| formula | space group | theory | frequency of the lowest Γ-point optical mode (negative values denote imaginary frequencies) [cm-1] |
|---|---|---|---|
| AlAsIn4P4 | Imm2, no. 44 | HSE06 hybrid DFT | 54.02 |